First-principles data

CaV₄O₈ in Cm by r2SCAN+U -> bulk/shear modulus ratio 1.70, longitudinal elastic wave velocity (vl) 5.22 km s⁻¹, transverse acoustic velocity 2.99 km s⁻¹, mean sound speed 3.33 km s⁻¹, θ_Debye 443 K, minimum phonon thermal conductivity 1.2 W m⁻¹ K⁻¹